Simulation summary

Within r2SCAN with spin–orbit coupling, Sc2CoCu in P4/mmm is found to have an orbital moments (spins along c, Co) of 0.042 μB, an orbital moments (spins along a, Sc) of -0.003 μB and an orbital moments (spins along a, Co) of 0.044 μB.
Hf2CoPdCu2Al2 in P-4m2 was studied in r2SCAN with spin–orbit coupling, where its orbital moments (spins along a, Co) equals 0.072 μB and its orbital moments (spins along c, Co) equals 0.070 μB.
Within r2SCAN with spin–orbit coupling, D019 WCo3 is found to have an orbital moments (spins along [210], Co) of 0.052 μB and an orbital moments (spins along b, Co) of 0.054 μB.
Within r2SCAN with spin–orbit coupling, CrB2O4 in C2/c is found to have an orbital moments (spins along [0.48 0 1], Cr) of -0.027 μB and an orbital moments (spins along b, Cr) of -0.027 μB.